{"formula": "ZrVN2", "sg": "No. 174", "xc": "PET-MAD-S 1.6 (machine-learned potential)", "lowest optical phonon at the zone centre (negative if imaginary) [cm⁻¹]": 202.9}
{"formula": "Pb2TeBr2", "sg": "No. 166", "case": "on the lattice of Pb2TeI2", "xc": "vdW-DF3-opt2", "lowest optical phonon at the zone centre (negative if imaginary) [cm⁻¹]": 37.08}
{"formula": "HfSnS2Se2", "sg": "No. 44", "xc": "PET-OMAD-S (machine-learned potential)", "lowest optical phonon at the zone centre (negative if imaginary) [cm⁻¹]": 35.45, "mean lattice thermal conductivity at 300 K [W/(m K)]": 2.220, "mean lattice thermal conductivity at 300 K with a single isotope of each element [W/(m K)]": 2.231}
{"formula": "La3Pd2O7", "sg": "No. 139", "xc": "MACE-MPA-0 (machine-learned potential)", "lowest optical phonon at the zone centre (negative if imaginary) [cm⁻¹]": -142.6}
{"formula": "ZrSi2C3", "sg": "Imm2", "case": "+1.5% uniaxial strain along [010]", "xc": "r²SCAN", "lowest optical phonon at the zone centre (negative if imaginary) [cm⁻¹]": 179.5}
{"formula": "GeSn2", "sg": "No. 156", "case": "+3% uniaxial strain along [0001]", "xc": "SevenNet-0 (machine-learned potential)", "lowest optical phonon at the zone centre (negative if imaginary) [cm⁻¹]": 19.33}
{"formula": "Ag8CuNi", "sg": "No. 65", "case": "+3% biaxial strain in the (001) plane, other dimensions held", "xc": "PET-OMAD-S (machine-learned potential)", "lowest optical phonon at the zone centre (negative if imaginary) [cm⁻¹]": 57.53}
{"formula": "CaPtN", "sg": "No. 131", "xc": "HSE06", "lowest optical phonon at the zone centre (negative if imaginary) [cm⁻¹]": 61.58}
{"formula": "C20H20F6O4PS12", "sg": "No. 2", "case": "at 0.5 GPa", "xc": "rVV10", "lowest optical phonon at the zone centre (negative if imaginary) [cm⁻¹]": 37.42}
{"formula": "Cs3RbAu2P2", "sg": "No. 6", "case": "+3% biaxial strain in the (001) plane, other dimensions held", "xc": "r²SCAN", "lowest optical phonon at the zone centre (negative if imaginary) [cm⁻¹]": 21.76}
{"formula": "PtNiGe2Si2", "sg": "R-3m", "case": "+1.2% uniaxial strain along [0001]", "xc": "MACE-MPA-0 (machine-learned potential)", "lowest optical phonon at the zone centre (negative if imaginary) [cm⁻¹]": 32.52}
{"formula": "Cd4SSe2Te", "sg": "No. 160", "case": "-1% biaxial strain in the (10-10) plane", "xc": "r²SCAN", "lowest optical phonon at the zone centre (negative if imaginary) [cm⁻¹]": 23.10}